Simulation summary

formula, case, measured, method, remark, result
TiSi₂(111) (Fddd)/Bi₂MgO₆(100) (P4₂/mnm), -, -, r2SCAN+rVV10 with HSE06 band edges, this method failed a lab check: a barrier's change between two metals on one substrate, electron barrier -1.08 eV; hole barrier 2.15 eV
SrTiO₃ in contact with GaN, -, "the interface of GaN with SrTiO3: conduction band offset 0.2 eV (GaN's edge is the higher, MBE film, XPS)", r2SCAN with hybrid band edges, a learned potential made the glass; this method failed a lab check: barrier for electrons, electron barrier 1.774 eV
CdSe(0001) covered by ZrPt₃, -, -, r2SCAN with HSE06 band edges, this method failed its lab check, electron barrier -0.41 eV; hole barrier 1.83 eV
HfRu(100) (Pm3̄m)/MgO(100) (Fm3̄m), -, -, r2SCAN+rVV10 with HSE06 band edges, this method failed a lab check: a barrier's change between two metals on one substrate, electron barrier 3.18 eV; hole barrier 3.51 eV
YSi on AlAs(110), -, -, r2SCAN with HSE06 band edges, this method failed a lab check: a barrier's change between two contacts on one III–V crystal; this method failed a lab check: a barrier's change between two nitrides or other such compounds on Si or Ge, electron barrier 0.59 eV; hole barrier 1.41 eV
β-Ga₂O₃(001) covered by Er₃Si₅, -, -, r2SCAN with HSE06 band edges, this method failed its lab check; 4f levels left out, electron barrier -0.11 eV; hole barrier 4.30 eV
F-terminated diamond(111) covered by VNi₃, -, -, r2SCAN with HSE06 band edges, this method failed its lab check, electron barrier 1.43 eV; hole barrier 3.87 eV
InAlAs₂(001) covered by Ni₃B, -, -, r2SCAN with HSE06 band edges, this method failed its lab check, electron barrier 0.61 eV; hole barrier 0.75 eV
BaPd(111) (Cmcm)/SrNb₆O₁₆(010) (Amm2), -, -, r2SCAN+rVV10 with HSE06 band edges, this method failed a lab check: a barrier's change between two metals on one substrate, electron barrier 0.01 eV; hole barrier 3.13 eV
Ta(110) (Im3̄m)/Cr₂O₃(011̄2) (R3̄c), -, -, r2SCAN+rVV10 with HSE06 band edges, this method failed a lab check: a barrier's change between two metals on one substrate, electron barrier 1.62 eV; hole barrier 2.92 eV
AlGaAs₂(001) covered by TaRu, -, -, r2SCAN with HSE06 band edges, this method failed its lab check, electron barrier 0.96 eV; hole barrier 0.78 eV
NbSb₂(001) (C2/m)/CaPdF₆(011̄2) (R3̄), -, -, r2SCAN+rVV10 with HSE06 band edges, this method failed a lab check: a barrier's change between two metals on one substrate, electron barrier 1.42 eV; hole barrier 3.01 eV
Au(100) (Fm3̄m)/CuFeO₂(011̄2) (R3̄m), -, -, r2SCAN+rVV10 with HSE06 band edges, this method failed a lab check: a barrier's change between two metals on one substrate, electron barrier 0.779 eV; hole barrier 0.936 eV
PrPt₂(111) (Fd3̄m)/SrF₂(111) (Fm3̄m), -, -, r2SCAN+rVV10 with HSE06 band edges, this method failed a lab check: a barrier's change between two metals on one substrate; 4f levels left out, electron barrier 2.50 eV; hole barrier 6.57 eV
Ac(100) (Fm3̄m)/AlSb(100) (F4̄3m), -, -, r2SCAN+rVV10 with HSE06 band edges, this method failed a lab check: a barrier's change between two metals on one substrate, electron barrier 0.496 eV; hole barrier 1.06 eV
Ba₂Lu₂O₅ in contact with GaN, -, -, r2SCAN with hybrid band edges, a learned potential made the glass; this method failed a lab check: barrier for electrons, electron barrier 1.771 eV
Sc₂C(0001) (P3̄m1)/CdSe(0001)A (P6₃mc), -, -, r2SCAN+rVV10 with HSE06 band edges, this method failed a lab check: a barrier's change between two metals on one substrate, electron barrier -0.247 eV; hole barrier 1.70 eV
LiGa(111) (Fd3̄m)/K₂Te(111) (Fm3̄m), -, -, r2SCAN+rVV10 with HSE06 band edges, this method failed a lab check: a barrier's change between two metals on one substrate, electron barrier 0.94 eV; hole barrier 1.84 eV
YMg(100) (Pm3̄m)/HfO₂(101̄) (P2₁/c), -, -, r2SCAN+rVV10 with HSE06 band edges, this method failed a lab check: a barrier's change between two metals on one substrate, electron barrier 1.06 eV; hole barrier 4.60 eV
"Si(110) covered by IrSi, with In segregation", -, -, r2SCAN with HSE06 band edges, this method failed its lab check, electron barrier 0.67 eV; hole barrier 0.45 eV
interfacial Pt_Mo in MoSi₂(110)/Si(111), 1.95×10¹⁴ cm⁻², -, hybrid DFT (HSE06), another sort of site lies lower; a nearly equal site gives another shift; this method puts another site lower; a lone dopant may differ; an idealized interface; the same calculation in r2SCAN failed its lab check, electron barrier 0.33 eV; hole barrier 0.82 eV
6H-SiC(0001) covered by RuAl, -, -, r2SCAN with HSE06 band edges, this method failed its lab check, electron barrier 1.34 eV; hole barrier 1.57 eV
Pd(111)–1L MoSe₂ interface, -, -, r2SCAN+rVV10 with HSE06 band edges, "this method failed a lab check: a barrier's change between two contacts, against spectra", electron barrier 1.03 eV; hole barrier 0.775 eV
PtSn₂(110) (Fm3̄m)/HfO₂(100) (P4₂/nmc), -, -, r2SCAN+rVV10 with HSE06 band edges, this method failed a lab check: a barrier's change between two metals on one substrate, electron barrier 2.66 eV; hole barrier 3.64 eV